Formula	Space group	Method	Result
La8Pt2Se2TeS3	C2/m	GGA-PBEsol	unit-cell volume 859.1 Å³; number of formula units Z 2
Hg2Ir4PrB2	P-31m, No. 162	r²SCAN	unit-cell volume 447.4 Å³; number of formula units Z 3
1T-hafnium(IV) selenide	P-3m1, No. 164	optB88-vdW	unit-cell volume (Z = 1) 76.11 Å³; volume per atom 25.37 Å³
zinc-blende InSb	F-43m	revTPSS	unit-cell volume (Z = 4) 281.3 Å³; volume per atom 35.16 Å³
ordered In0.25Ga0.75P	Pm, No. 6	GGA-PBEsol	unit-cell volume (8 atoms) 170.8 Å³
AlDy3S6	Cmc2_1, No. 36	HSE06+D3	unit-cell volume (Z = 4) 866.0 Å³; volume per atom 21.65 Å³
CdHg2SeTe2	Imm2, No. 44	GGA-PBE	unit-cell volume 414.3 Å³; number of atoms in the cell 12
Ni3PtCa2	R-3m, No. 166	vdW-DF-cx	unit-cell volume (hexagonal axes, 18 atoms) 282.8 Å³
SnZnAg2S3	P4/nmm, No. 129	r2SCAN+rVV10	unit-cell volume 298.5 Å³; number of atoms in the cell 14
PtSeTe	P3m1, No. 156	optB88-vdW	unit-cell volume (Z = 1) 72.68 Å³
gillespite I (FeBaSi4O10)	-	optB88-vdW	unit-cell volume 928.0 Å³; number of atoms in the cell 64
4Hb-TaSe2	P63/mmc	r2SCAN+D3(BJ)	unit-cell volume 262.9 Å³; number of formula units Z 4; volume per atom 21.91 Å³